Calculated properties

Task: estimate the rVV10 result for Mo2ReS5Te in Cm.
Answer: volume of the conventional unit cell (18 atoms) 359.0 Å³ and volume per atom 19.94 Å³

Task: estimate the DFT (r2SCAN) result for U2CuGa3 in Pmm2.
Answer: volume of the conventional unit cell (6 atoms) 110.8 Å³

Task: estimate the DFT-PBEsol result for InGaAl4Sb6 in P3m1.
Answer: unit cell volume (12 atoms) 358.3 Å³

Q: What does DFT (r2SCAN) give for CsKPbF6 in P312?
A: The unit cell volume is 213.6 Å³ and the number of atoms in the cell is 9.

Task: estimate the DFT (r2SCAN) result for Ni5Sn2 in P4/mmm.
Answer: cell volume V 97.47 Å³ and number of atoms in the cell 7

Q: What does DFT (r2SCAN) give for TaNbMoMn in F-43m?
A: The conventional cell volume (Z = 4) is 249.3 Å³ and the volume per atom is 15.58 Å³.

Task: estimate the PET-MAD-S 1.6 (machine-learned potential) result for B20 AuBe.
Answer: volume of the unit cell 103.8 Å³ and number of formula units Z 4

Q: What does DFT (r2SCAN) give for alpha-Ti in P63/mmc?
A: The cell volume V (2 atoms) is 34.61 Å³ and the volume per atom is 17.30 Å³.

Task: estimate the DFT-PBEsol result for Ti6IrCo in I4/mmm.
Answer: unit cell volume 239.5 Å³ and number of formula units Z 2

Task: estimate the PET-OMat-S+D3(BJ) (machine-learned potential) result for B4N3As in P-6m2.
Answer: volume of the unit cell (Z = 1) 93.86 Å³

Q: What does DFT (r2SCAN) give for BaLaSbO5 in P21/c?
A: The unit-cell volume is 509.8 Å³ and the number of formula units Z is 4.

Q: What does GFN1-xTB (tight binding) give for Ge3Si in P-4m2?
A: The unit cell volume is 94.88 Å³ and the number of atoms in the cell is 4.